Task: estimate the PET-MAD-S 1.6 (machine-learned potential) result for the tantalum phosphide TaP (space group Cmcm, No. 63).
Answer: volume of the conventional unit cell (8 atoms) 119.6 Å³ and volume per atom 14.95 Å³

Task: estimate the r2SCAN result for NdRhCuGe2 (space group I-4m2).
Answer: volume of the conventional unit cell (10 atoms) 179.2 Å³

Q: What does HISS give for CdHgZn$_4$Se$_2$Te$_4$ (space group P2, No. 3)?
A: The volume of the conventional unit cell is 307.3 Å³ and the number of formula units Z is 1.

Q: What does MACE-MPA-0 (machine-learned potential) give for intermetallic Mg$_2$Au$_3$Ag$_2$Hg$_2$ (space group Cm, No. 8)?
A: The volume of the conventional unit cell (Z = 2) is 340.1 Å³ and the volume per atom is 18.89 Å³.

Task: estimate the r2SCAN result for Pd2Tl (space group Pnma).
Answer: volume of the conventional unit cell 208.3 Å³ and number of atoms in the cell 12

Task: estimate the PBEsol result for Pb$_5$SSe$_4$ (space group P$\bar{1}$, No. 2).
Answer: volume of the conventional unit cell 278.5 Å³, number of atoms in the cell 10 and volume per atom 27.85 Å³

Q: What does r2SCAN give for PbSiO$_4$ (space group P$\bar{4}$2$_1$m, No. 113)?
A: The volume of the conventional unit cell (12 atoms) is 127.2 Å³.

Task: estimate the PBE result for Cs (space group Im-3m).
Answer: volume of the conventional unit cell 233.4 Å³ and number of atoms in the cell 2

Task: estimate the r2SCAN result for cubic Pb2HfNbO6 (space group Fm-3m).
Answer: volume of the conventional unit cell (Z = 4) 549.9 Å³

Q: What does r²SCAN+U give for triclinic CrTiF6 (space group P-1)?
A: The volume of the conventional unit cell (8 atoms) is 100.1 Å³.

Q: What does r²SCAN+rVV10 give for the lanthanum vanadium telluride La$_2$VTe$_5$ (space group P1, No. 1)?
A: The volume of the conventional unit cell (72 atoms) is 2159 Å³.

Task: estimate the r2SCAN result for GeSi$_6$C$_7$ (space group R3, No. 146).
Answer: volume of the conventional unit cell (hexagonal axes, Z = 3) 443.1 Å³

Q: What does r2SCAN give for Sr2Ga2SiO7 (space group P21)?
A: The volume of the conventional unit cell (24 atoms) is 338.2 Å³.

Task: estimate the MS-B86bl result for TaTi$_5$C$_3$N$_3$ (space group P4mm, No. 99).
Answer: volume of the conventional unit cell 121.1 Å³ and number of formula units Z 1

Q: What does PET-OMat-S (machine-learned potential) give for the scandium iron oxide ScFeO$_3$ (space group R$\bar{3}$c, No. 167)?
A: The volume of the conventional unit cell (hexagonal axes) is 330.5 Å³ and the number of formula units Z is 6.

Q: What does CHGNet 0.3.0 (machine-learned potential) give for the zirconium tin oxide Zr$_3$SnO$_8$ (space group I$\bar{4}$2m, No. 121)?
A: The volume of the conventional unit cell is 283.8 Å³, the number of atoms in the cell is 24 and the volume per atom is 11.83 Å³.